cubic perovskite LaGaO3 by PBEsol -> mean electron mass 0.56 m_e